C$_{17}$H$_{12}$O$_{5}$ in P2$_{1}$, No. 4
functional: r2SCAN+rVV10
average Bader volume of C: 9.5 Å³
average Bader volume of H: 6.3 Å³
average Bader volume of O: 13.9 Å³